Computed values

| formula | symmetry | theory | remark | result |
|---|---|---|---|---|
| monoclinic Rb₂SrB₃CN₂ | C2 | r2SCAN+rVV10 | - | unit cell volume (Z = 4) 945.7 Å³ |
| Y2FeTe4 | R-3m | r²SCAN | - | unit cell volume (hexagonal axes) 670.7 Å³; number of formula units Z 3 |
| monoclinic Nb₃W₅ | C2 | r²SCAN | - | unit cell volume (Z = 2) 264.9 Å³; volume per atom 16.56 Å³ |
| rhombohedral MgGeS₃ | R3̄ | r²SCAN | - | unit cell volume (hexagonal axes) 571.1 Å³; number of atoms in the cell 30 |
| rhombohedral BiB₃O₆ | R3 | r²SCAN | - | unit cell volume (hexagonal axes, 30 atoms) 350.4 Å³ |
| α-Zn₂V₂O₇ | C2/c | PBEsol | - | unit cell volume 582.0 Å³; number of formula units Z 4 |
| tetragonal Sc₅Pd₄Au | P4/mmm | r²SCAN | - | unit cell volume 181.9 Å³; number of atoms in the cell 10 |
| orthorhombic SrLaAgSSe₂ | Cmcm | PBEsol | - | unit cell volume 605.8 Å³; number of atoms in the cell 24 |
| orthorhombic Tl₂WSe₄ | C222 | vdW-DF-cx | - | unit cell volume (14 atoms) 408.5 Å³ |
| cubic ZrTi₃Ni₄Ge₄ | P4̄3m | PBEsol | - | unit cell volume (12 atoms) 180.9 Å³; volume per atom 15.07 Å³ |
| cubic Ti₃Rh | Pm3̄n | r2SCAN+D3(BJ)-ATM | - | unit cell volume (8 atoms) 123.8 Å³; volume per atom 15.48 Å³ |
| YHfN2 | R-3m | mBEEF | - | unit cell volume (hexagonal axes) 152.5 Å³; number of atoms in the cell 12 |
| BaSn30MoSe32 | P1 | r2SCAN+rVV10 | - | unit cell volume 1734 Å³; number of formula units Z 1 |
| ScNiAl2 | P4/mmm | PBEsol | - | unit cell volume 61.34 Å³; number of atoms in the cell 4; volume per atom 15.33 Å³ |
| orthorhombic Sc₃Ge₄ | Cmcm | PBEsol | - | unit cell volume 516.1 Å³; number of atoms in the cell 28 |
| cubic Ni₄CuSe₈ | F4̄3m | r²SCAN | doubtful: the cells may be in different spin or electronic states, so their differences needn't come from the stated change | unit cell volume (Z = 4) 994.6 Å³ |